DFT results

1. Y4Si3Ge5 (C2): DFT (r2SCAN) mean separation ⟨d⟩ between silicon and its 3 closest neighbors 2.460 Å, mean separation ⟨d⟩ between germanium and its 3 closest neighbors 2.494 Å